Calculated properties

NiRh3Ga2 in P4/mmm by DFT (r2SCAN) → slope of ln(magnetic moment) vs. ln(volume) 0.67, bulk modulus B 218 GPa
NiSe2 in P-3m1, no. 164, -2.4% biaxial strain in the (0001) plane by HISS+SOC → D(E) averaged from about 0.2 eV below to about 0.2 eV above E_F 0.314 states/eV per atom, average band velocity magnitude at E_F 5.210 10⁵ m/s
Ca2LaCu9 in R-3m, no. 166 by DFT (r2SCAN) → imaginary part of the interband dielectric function at 0.5 eV 108, imaginary part of the interband dielectric function at 0.75 eV 77, imaginary part of the interband dielectric function at 1 eV 47, imaginary part of the interband dielectric function at 1.25 eV 26, imaginary part of the interband dielectric function at 1.5 eV 15, imaginary part of the interband dielectric function at 2 eV 11
Ruddlesden-Popper Ca2MnO4(101) surface in I4_1/acd, no. 142, terminated by O over CaO and Mn, from the bulk band edges by r2SCAN+U → surface ionization potential (IP) 6.0 eV